DFT results

Formula & Space group & Functional & Remark & Result \\
\hline
tetragonal Ga$_{3}$Ru$_{4}$Ta & I4/mmm, No. 139 & r²SCAN & - & cell volume V (16 atoms) 223.8 Å³ \\
orthorhombic CuNiTi & Pnma, No. 62 & r²SCAN & - & cell volume V (12 atoms) 151.4 Å³; volume per atom 12.62 Å³ \\
trigonal SnSSe & P3m1, No. 156 & PBE+D3(BJ) & - & cell volume V (12 atoms) 288.3 Å³ \\
trigonal RuK$_{2}$F$_{6}$ & P$\bar{3}$m1, No. 164 & r²SCAN & - & cell volume V (Z = 1) 130.4 Å³; volume per atom 14.48 Å³ \\
rhombohedral Al$_{4}$Hf$_{3}$B$_{2}$ & R32, No. 155 & LAK & - & cell volume V (hexagonal axes, 27 atoms) 415.6 Å³ \\
hexagonal NiMg$_{2}$ & - & EAM (force field) & doubtful: it relaxed to a cell whose proportions differ from the given one's by over 8% & cell volume V 345.5 Å³; number of formula units Z 6 \\
monoclinic MnKCs$_{2}$O$_{4}$ & P2$_{1}$/m, No. 11 & r²SCAN & - & cell volume V 341.1 Å³; number of formula units Z 2; volume per atom 21.32 Å³ \\
tetragonal RhIrNiW & I$\bar{4}$m2, No. 119 & r²SCAN & - & cell volume V (8 atoms) 108.3 Å³ \\
tetragonal CrTa$_{4}$ & I4/m, No. 87 & HSE & - & cell volume V (10 atoms) 168.7 Å³; volume per atom 16.87 Å³ \\
tetragonal GeSi$_{2}$O$_{6}$ & P4$_{2}$/mnm, No. 136 & r2SCAN+rVV10 & - & cell volume V 148.5 Å³; number of formula units Z 2; volume per atom 8.250 Å³ \\
hexagonal Al$_{6}$CuPt & P$\bar{6}$m2, No. 187 & PET-OMat-S (machine-learned potential) & - & cell volume V (Z = 1) 129.3 Å³ \\
Lu2Pt5Si2 & P4/mmm & rev-vdW-DF2 & - & cell volume V 150.7 Å³; number of formula units Z 1 \\